Calculated properties

formula & symmetry & functional & result \\
\hline
La5Zn3 & P4/mmm & r2SCAN meta-GGA & conventional cell volume 234.6 Å³; number of formula units Z 1; volume per atom 29.32 Å³ \\
cubic perovskite calcium zirconium oxide & - & BEEF-vdW & conventional cell volume (5 atoms) 71.35 Å³ \\
indium orthoniobate & Cmcm & r2SCAN meta-GGA & conventional cell volume 355.6 Å³; number of atoms in the cell 24 \\
ordered Pd2In0.5Ga0.5Al2 & C2/m & HSE06 hybrid DFT & conventional cell volume 334.8 Å³; number of atoms in the cell 20 \\
InAl2As2Sb & Cm & PBE0+SOC & conventional cell volume 639.5 Å³; number of atoms in the cell 24 \\
Cd4SeTe3 & P3m1 & Stillinger-Weber (force field) & conventional cell volume 258.7 Å³; number of formula units Z 1 \\
Cs2Pb2I4ClBr & Amm2 & BEEF-vdW & conventional cell volume 960.0 Å³; number of formula units Z 2 \\
BaSrTe2 & R-3m & PET-MAD-S 1.6 (machine-learned potential) & conventional cell volume (hexagonal axes) 485.5 Å³; number of formula units Z 3 \\
Sr2Fe2(PO4)3F2 & P-1 & r²SCAN+U & conventional cell volume (42 atoms) 540.5 Å³ \\
Cs2TeF4Cl2 & I4/mmm & AM05 & conventional cell volume (Z = 2) 574.1 Å³ \\
VNbMo6 & P4/mmm & r2SCAN meta-GGA & conventional cell volume 124.6 Å³; number of formula units Z 1; volume per atom 15.58 Å³ \\
L10 MnGa & - & SevenNet-0 (machine-learned potential) & conventional cell volume 26.95 Å³; number of formula units Z 1; volume per atom 13.47 Å³ \\
Y3MnB7 & Cmcm & DFT (PBEsol) & conventional cell volume 490.9 Å³; number of formula units Z 4; volume per atom 11.16 Å³ \\
ordered Ba1.5Sr0.5CdS3 & Cm & r2SCAN meta-GGA & conventional cell volume 673.7 Å³; number of atoms in the cell 24 \\
MnSeF & P3m1 & DFT-LDA & conventional cell volume (Z = 1) 47.60 Å³ \\
ZrW4O12 & I4/mmm & r²SCAN+rVV10 & conventional cell volume 418.5 Å³; number of atoms in the cell 34; volume per atom 12.31 Å³ \\
In6NP2As3 & P3m1 & DFT (PBEsol) & conventional cell volume (12 atoms) 299.9 Å³ \\
NbO(AsO4) & P4/n & r2SCAN meta-GGA & conventional cell volume (Z = 2) 176.3 Å³ \\
Zr3PtS3Se5 & P3m1 & rVV10 & conventional cell volume (12 atoms) 286.4 Å³ \\
ordered KTa0.5Nb0.5O3 & R3m & DFT-LDA & conventional cell volume (hexagonal axes) 370.8 Å³; number of atoms in the cell 30 \\
TiNbSi2 & C2/m & MS-B86bl & conventional cell volume (Z = 2) 121.9 Å³; volume per atom 15.23 Å³ \\
Ti2AuN & P6_3/mmc & r2SCAN meta-GGA & conventional cell volume 106.6 Å³; number of atoms in the cell 8 \\
K2NiF4-type Sr2VO4 & - & SevenNet-l3i5 (machine-learned potential) & conventional cell volume (14 atoms) 195.6 Å³ \\
BaPb(BO3)2 & R-3 & r2SCAN meta-GGA & conventional cell volume (hexagonal axes, Z = 3) 411.9 Å³ \\